Simulation summary

We ran mBEEF on CoMg3In in #123 and found that its unit-cell volume is 109.7 Å³, its number of formula units Z is 1 and its volume per atom is 21.94 Å³. When InGa in Pm-3m is calculated with PET-OMat-S (machine-learned potential), the conventional cell volume is 47.20 Å³ and the number of atoms in the cell is 2. When Sr4CoFeN4 in #11 is calculated with r²SCAN, the unit cell volume (Z = 8) is 1481 Å³ and the volume per atom is 18.51 Å³. We ran GGA-PBEsol on MoCu in #166 and found that its unit cell volume (hexagonal axes, 6 atoms) is 82.91 Å³.